DFT results

CaAuSb (P6_3mc) by r2SCAN meta-GGA -> cell volume V 150.8 Å³, number of atoms in the cell 6, volume per atom 25.14 Å³
PdSi (Cmcm) by r2SCAN-L -> cell volume V (Z = 4) 126.0 Å³
Ta5Nb4Al (C2/m) by r2SCAN meta-GGA -> cell volume V 355.4 Å³, number of atoms in the cell 20
RuSi2 (Fm-3m) by DFT (PBE) -> cell volume V 183.0 Å³, number of formula units Z 4
YScRhNi (F-43m) by DFT (PBEsol) -> cell volume V (16 atoms) 279.1 Å³
BaCaCu4Si4N2 (Cmmm) by HSE12 -> cell volume V 380.0 Å³, number of formula units Z 2, volume per atom 15.84 Å³
clinoenstatite-type MgGeO3 by MACE-MPA-0 (machine-learned potential) -> cell volume V (40 atoms) 453.7 Å³, volume per atom 11.34 Å³
CaLaMn2Ge4 (I-4m2) by r2SCAN meta-GGA -> cell volume V (Z = 4) 667.5 Å³, volume per atom 20.86 Å³
Mo2GaC MAX phase (P6_3/mmc) by r2SCAN meta-GGA -> cell volume V (Z = 2) 106.2 Å³
MgTiZn (P4/nmm) by HISS+SOC -> cell volume V 105.2 Å³, number of atoms in the cell 6
Mg2FeAsO6 (R3) by r2SCAN+U -> cell volume V (hexagonal axes) 293.7 Å³, number of atoms in the cell 30, volume per atom 9.790 Å³
CuAu-I Al0.5In0.5As by DFT-LDA -> cell volume V 100.1 Å³, number of atoms in the cell 4
ordered Ca2Mg0.5Cd0.5PAs (Cm) by DFT (PBEsol) -> cell volume V (20 atoms) 479.0 Å³, volume per atom 23.95 Å³
HfZr2N3 (P2/m) by r2SCAN meta-GGA -> cell volume V (12 atoms) 142.9 Å³
Sr3Zn2 (Immm) by r2SCAN meta-GGA -> cell volume V 368.5 Å³, number of formula units Z 2
InYAl (P6_3/mmc) by DFT-LDA -> cell volume V (6 atoms) 129.7 Å³, volume per atom 21.61 Å³
LaBiO4 (C2/c) by r2SCAN meta-GGA -> cell volume V 356.7 Å³, number of atoms in the cell 24
Ta3Nb2C5 (Cm) by DFT (PBEsol) -> cell volume V 226.7 Å³, number of atoms in the cell 20, volume per atom 11.34 Å³
TiMo3Ge8 (Pm) by r2SCAN meta-GGA -> cell volume V (Z = 1) 191.3 Å³
Rb2PtF4Cl2 (I4/mmm) by optB88-vdW -> cell volume V (18 atoms) 363.2 Å³
LiCuF2 (P4/mmm) by DFT (PBE) -> cell volume V (4 atoms) 44.39 Å³
Rb2Te (P4/nmm) by PBEsol+D3 -> cell volume V (Z = 2) 268.7 Å³
Ta2SiGe (Amm2) by LAK -> cell volume V 130.2 Å³, number of atoms in the cell 8, volume per atom 16.27 Å³
Tl7Fe2O2Cl8 (Immm) by r2SCAN meta-GGA -> cell volume V (Z = 2) 915.8 Å³, volume per atom 24.10 Å³
ReW2O9 (P-3m1) by MACE-MPA-0 (machine-learned potential) -> cell volume V 169.5 Å³, number of atoms in the cell 12
ZrV2O6I2 (P-3m1) by r2SCAN meta-GGA -> cell volume V 323.8 Å³, number of formula units Z 1, volume per atom 29.44 Å³
wurtzite ZnTe (P6_3mc) by DFT (PBE) -> cell volume V 117.5 Å³, number of atoms in the cell 4, volume per atom 29.36 Å³
RuNiCu2 (R3m) by DFT (PBE) -> cell volume V (hexagonal axes) 148.1 Å³, number of atoms in the cell 12
SrHg2Ga2 (I4/mmm) by r2SCAN+rVV10 -> cell volume V 235.5 Å³, number of formula units Z 2
CaSbS2I (C2/m) by rev-vdW-DF2 -> cell volume V 564.0 Å³, number of atoms in the cell 20, volume per atom 28.20 Å³
Tl2SnS3 (C2/m) by r2SCAN+rVV10 -> cell volume V (24 atoms) 651.4 Å³, volume per atom 27.14 Å³
Li2TiGeO5 (P-1) by r2SCAN meta-GGA -> cell volume V 187.0 Å³, number of formula units Z 2, volume per atom 10.39 Å³